Simulation summary

DFT (r2SCAN) gives NiAu6Zn5 [Immm] a mean interband ε″ (800–2500 nm) of 37.

DFT (r2SCAN) predicts that Pd6Cu2Ga [Fmmm] has a mean interband ε″ (800–2500 nm) of 32.

DFT (r2SCAN) gives Y2CuAl8 [P4/mmm] a mean interband ε″ (800–2500 nm) of 30.

DFT (r2SCAN) predicts that MgPd2P [Pnma] has a mean interband ε″ (800–2500 nm) of 27.

DFT (r2SCAN) gives YbPtGe [Pnma] a mean interband ε″ (800–2500 nm) of 39.

DFT (r2SCAN) predicts that La4GaSnO [Cmcm] has a mean interband ε″ (800–2500 nm) of 26.

DFT (r2SCAN) gives Er3Ir3Ga8 [Immm] a mean interband ε″ (800–2500 nm) of 31.

DFT (r2SCAN) gives LaYIr2P2O2 [P4mm] a mean interband ε″ (800–2500 nm) of 3.9.

DFT (r2SCAN) predicts that ZrPdCuAl [P-3m1] has a mean interband ε″ (800–2500 nm) of 25.

DFT (r2SCAN) predicts that Pd6AuSb [P4/mmm] has a mean interband ε″ (800–2500 nm) of 48.

DFT (r2SCAN) predicts that LaFe2GeSi [I4mm] has a mean interband ε″ (800–2500 nm) of 26.

DFT (r2SCAN) predicts that Zr2MoPd [P4/mmm] has a mean interband ε″ (800–2500 nm) of 42.

DFT (r2SCAN) predicts that LiPaIr [P4/nmm] has a mean interband ε″ (800–2500 nm) of 20.

DFT (r2SCAN) gives ScRuGa [P-62m] a mean interband ε″ (800–2500 nm) of 44.

DFT (r2SCAN) predicts that Zr5Ir6Zn [Immm] has a mean interband ε″ (800–2500 nm) of 32.

DFT (r2SCAN) gives BaAgAl2 [R-3m] a mean interband ε″ (800–2500 nm) of 17.